- orthorhombic Th2Se5 in Pbcn, no. 60: LAK unit-cell volume 722.7 Å³, number of formula units Z 4
- tetragonal Ga2CuAsS2 in I-4m2, no. 119: N12 unit-cell volume (12 atoms) 236.1 Å³
- cubic InNbF3 in Pm-3m, no. 221: GGA-PBEsol unit-cell volume 76.80 Å³, number of formula units Z 1
- tetragonal Ga2ReTi2 in P4/mbm, no. 127: r²SCAN unit-cell volume 151.0 Å³, number of atoms in the cell 10
- monoclinic HgBa2AsSb in P21/m, no. 11: MACE-MPA-0+D3(BJ) (machine-learned potential) unit-cell volume 358.0 Å³, number of atoms in the cell 10, volume per atom 35.80 Å³
- monoclinic HfY2CaSe6 in C2/m, no. 12: r2SCAN+rVV10 unit-cell volume 560.0 Å³, number of atoms in the cell 20
- sudburyite (PdSb) in P63/mmc: r2SCAN+rVV10 unit-cell volume 81.44 Å³, number of atoms in the cell 4, volume per atom 20.36 Å³
- tetragonal Sn2GeAs4 in P-421m, no. 113: r2SCAN+rVV10 unit-cell volume (Z = 2) 353.9 Å³